crystal	symmetry	functional	remark	result
Ba2SrPd6Sn3	C2/m	PET-MAD-S 1.6 (machine-learned potential)	-	volume of the unit cell 606.2 Å³; number of atoms in the cell 24
NiAs-type VP	-	PET-OMat-S (machine-learned potential)	-	volume of the unit cell 53.07 Å³; number of formula units Z 2
InAl2P2As	I-4m2	PBEsol+D3(BJ)	-	volume of the unit cell 266.9 Å³; number of formula units Z 2
Al(SO4)F	C2/c	HSE06	-	volume of the unit cell (28 atoms) 309.1 Å³
PbSn4Se5	R-3m	HISS	-	volume of the unit cell (hexagonal axes) 823.3 Å³; number of atoms in the cell 30
Ni6GaAs	Fm-3m	r2SCAN	-	volume of the unit cell 354.2 Å³; number of atoms in the cell 32
Rh2Si	Fm-3m	PBEsol	-	volume of the unit cell 171.1 Å³; number of formula units Z 4; volume per atom 14.26 Å³
kesterite-type Cu2HgSnSe4	-	PBEsol	-	volume of the unit cell (16 atoms) 388.2 Å³
inverse spinel CoFe2O4	P4122	r²SCAN+U	-	volume of the unit cell 296.2 Å³; number of atoms in the cell 28
Zr5ScFe4Cu2	I4/mmm	SevenNet-0 (machine-learned potential)	-	volume of the unit cell 393.7 Å³; number of atoms in the cell 24
Zr2IrRuNi2Si4	C222	PBE	-	volume of the unit cell 294.5 Å³; number of formula units Z 2
Ag2ZnSiS4	I-42m	r2SCAN	-	volume of the unit cell (Z = 2) 332.2 Å³
tetragonal BaC2	-	PBEsol	-	volume of the unit cell 134.1 Å³; number of atoms in the cell 6; volume per atom 22.35 Å³
NiFe	P-6m2	LAK	-	volume of the unit cell (2 atoms) 23.73 Å³; volume per atom 11.87 Å³
La4Tl2O	I4/mmm	r²SCAN+D3(BJ)-ATM	-	volume of the unit cell (Z = 2) 416.4 Å³; volume per atom 29.74 Å³
Ca2YS3	P-3m1	LDA	-	volume of the unit cell 125.1 Å³; number of formula units Z 1; volume per atom 20.86 Å³
YAlF6	R-3	r²SCAN0	-	volume of the unit cell (hexagonal axes, Z = 3) 347.3 Å³
V9Ni2P4	P4/mbm	PBE	-	volume of the unit cell 379.8 Å³; number of atoms in the cell 30; volume per atom 12.66 Å³
GaAs	-	PBEsol	-	volume of the unit cell (8 atoms) 181.3 Å³
Ba4AsSe2	Cmcm	PBEsol	-	volume of the unit cell 1045 Å³; number of atoms in the cell 28; volume per atom 37.33 Å³
Au6Si	R-3	PET-OMAD-S (machine-learned potential)	-	volume of the unit cell (hexagonal axes) 350.4 Å³; number of formula units Z 3; volume per atom 16.69 Å³
Heusler MnRu2Sb	-	LDA	-	volume of the unit cell 229.6 Å³; number of atoms in the cell 16; volume per atom 14.35 Å³
CrPd4	I4/m	HSE06	not the ground state	volume of the unit cell (Z = 2) 150.7 Å³
K3BAs2	C2/c	HSE06	-	volume of the unit cell (24 atoms) 757.6 Å³
Ge2Te5	C2/m	PBEsol	-	volume of the unit cell (14 atoms) 418.9 Å³
InTlBi2	I-42d	PBEsol	-	volume of the unit cell 625.6 Å³; number of atoms in the cell 16
Al2O3	C2/m	PBEsol	-	volume of the unit cell (Z = 6) 272.0 Å³
Sr2Sc2O5	P4/mmm	LDA	-	volume of the unit cell (Z = 1) 124.5 Å³; volume per atom 13.83 Å³
YPb3	Pm-3m	r2SCAN	-	volume of the unit cell 114.9 Å³; number of formula units Z 1
ScNi	Pm-3m	optB86b-vdW	-	volume of the unit cell (2 atoms) 30.90 Å³; volume per atom 15.45 Å³
BaBe5P4	I-4m2	r2SCAN	-	volume of the unit cell 311.2 Å³; number of formula units Z 2
WMoS2Se2	P-6m2	GFN1-xTB (tight binding)	-	volume of the unit cell 109.3 Å³; number of formula units Z 1; volume per atom 18.21 Å³